{"compound": "layered MoLiO₂", "space_group": "R3̄m", "system": "4 GPa", "method": "PBEsol+DMFT", "Sommerfeld coefficient γ [mJ/(mol K²)]": 2.468}
{"compound": "MoTaN", "space_group": "P4/nmm", "method": "PBEsol+DMFT", "Sommerfeld coefficient γ [mJ/(mol K²)]": 1.782}
{"compound": "V₃WS₂Se₆", "space_group": "P3m1", "system": "keeping the WMo₃S₂Se₆ lattice", "method": "PBEsol+DMFT", "Sommerfeld coefficient γ [mJ/(mol K²)]": 44.16}
{"compound": "NiCu₃Ru₄P₄", "space_group": "P4̄3m", "system": "keeping the Ru₄NiPd₃P₄ lattice", "method": "PBEsol+DMFT", "Sommerfeld coefficient γ [mJ/(mol K²)]": 15.76}
{"compound": "NiDySb₂ (100) surface", "space_group": "P4/nmm", "system": "4.3 Å thick film", "method": "PBEsol+DMFT", "Sommerfeld coefficient γ [mJ/(mol K²)]": 6.528}
{"compound": "Nb₂TaHf₉O₃", "space_group": "P3̄m1", "method": "PBEsol+DMFT", "Sommerfeld coefficient γ [mJ/(mol K²)]": 21.38}
{"compound": "CuNi₃Co₃ (0001) surface", "space_group": "P6₃/m", "system": "10.0 Å thick film", "method": "PBEsol+DMFT", "Sommerfeld coefficient γ [mJ/(mol K²)]": 178.99}
{"compound": "Rh₄SmLaSi₄", "space_group": "Cmmm", "system": "(010) biaxial strain, ε = +1%", "method": "PBEsol+DMFT", "Sommerfeld coefficient γ [mJ/(mol K²)]": 14.80}
{"compound": "Fe₂CrCSn", "space_group": "P4/mmm", "system": "(001) biaxial strain, ε = +1%", "method": "PBEsol+DMFT", "Sommerfeld coefficient γ [mJ/(mol K²)]": 67.75}
{"compound": "Mo₂WO₈", "space_group": "P3̄m1", "system": "(001) biaxial strain, ε = +3%", "method": "PBEsol+DMFT", "Sommerfeld coefficient γ [mJ/(mol K²)]": 11.98}
{"compound": "AlCuCoRu", "space_group": "P4mm", "system": "+4.5% shear deformation between [001] and [110]", "method": "PBEsol+DMFT", "Sommerfeld coefficient γ [mJ/(mol K²)]": 19.092}
{"compound": "D019 Co₃Mo", "system": "+1% biaxial strain in (0001), no Poisson relaxation", "method": "PBEsol+DMFT", "Sommerfeld coefficient γ [mJ/(mol K²)]": 16.980}
{"compound": "vanadium trioxide (V₂O₃)", "space_group": "C2/m", "method": "PBEsol+DMFT", "Sommerfeld coefficient γ [mJ/(mol K²)]": 55.30}
{"compound": "Sn₂TiWS₈", "space_group": "C2/m", "method": "PBEsol+DMFT", "Sommerfeld coefficient γ [mJ/(mol K²)]": 13.49}
{"compound": "Mo2W7", "space_group": "P-3m1", "method": "PBEsol+DMFT", "Sommerfeld coefficient γ [mJ/(mol K²)]": 10.548}
{"compound": "ZrTiAs2", "space_group": "R3m", "system": "(11-20) surface, 3.7 Å film", "method": "PBEsol+DMFT", "Sommerfeld coefficient γ [mJ/(mol K²)]": 12.564}
{"compound": "Cs2VI5Br", "space_group": "I4mm", "method": "PBEsol+DMFT", "Sommerfeld coefficient γ [mJ/(mol K²)]": 98.55}
{"compound": "TiIr2", "space_group": "Cmmm", "method": "PBEsol+DMFT", "Sommerfeld coefficient γ [mJ/(mol K²)]": 4.380}
{"compound": "Au₂Mo₃Ti₃", "space_group": "R32", "method": "PBEsol+DMFT", "Sommerfeld coefficient γ [mJ/(mol K²)]": 23.672}
{"compound": "Bi₄AuPd₂", "space_group": "R3̄m", "method": "PBEsol+DMFT", "Sommerfeld coefficient γ [mJ/(mol K²)]": 6.230}
{"compound": "Zn₄NbTi", "space_group": "F4̄3m", "method": "PBEsol+DMFT", "Sommerfeld coefficient γ [mJ/(mol K²)]": 21.864}
{"compound": "Ni7Sn", "space_group": "Fm-3m", "system": "at 1.5 GPa", "method": "PBEsol+DMFT", "Sommerfeld coefficient γ [mJ/(mol K²)]": 78.768}
{"compound": "β-molybdenum digermanide (MoGe2)", "space_group": "I4/mmm", "method": "PBEsol+DMFT", "Sommerfeld coefficient γ [mJ/(mol K²)]": 1.335}
{"compound": "CoTe₅", "space_group": "Cmmm", "method": "PBEsol+DMFT", "Sommerfeld coefficient γ [mJ/(mol K²)]": 10.782}
{"compound": "PtNi₃N", "space_group": "Pm3̄m", "method": "PBEsol+DMFT", "Sommerfeld coefficient γ [mJ/(mol K²)]": 17.170}
{"compound": "Mo3IrPt2", "space_group": "P2/m", "method": "PBEsol+DMFT", "Sommerfeld coefficient γ [mJ/(mol K²)]": 8.598}
{"compound": "PtNi", "space_group": "Amm2", "system": "uniaxial strain ε = +1% along [001]", "measured": "unstrained Pt0.5Ni0.5 (alloy, disordered fcc, Fm-3m): Sommerfeld coefficient 12.81 mJ/(mol K²) (polycrystal, disordered, low-temperature specific heat)", "method": "PBEsol+DMFT", "Sommerfeld coefficient γ [mJ/(mol K²)]": 22.78}
{"compound": "RhTiZr", "space_group": "P4/nmm", "method": "PBEsol+DMFT", "Sommerfeld coefficient γ [mJ/(mol K²)]": 5.424}
{"compound": "CoMoTiNb", "space_group": "P4mm", "system": "keeping the HfTiMoCo lattice", "method": "PBEsol+DMFT", "Sommerfeld coefficient γ [mJ/(mol K²)]": 9.052}
{"compound": "TaRu3", "space_group": "Pm-3m", "method": "PBEsol+DMFT", "Sommerfeld coefficient γ [mJ/(mol K²)]": 11.628}
{"compound": "Y6NiGe2", "space_group": "P-62m", "method": "PBEsol+DMFT", "Sommerfeld coefficient γ [mJ/(mol K²)]": 27.729}
{"compound": "Mo3Pt2Cu3", "space_group": "R32", "method": "PBEsol+DMFT", "Sommerfeld coefficient γ [mJ/(mol K²)]": 10.624}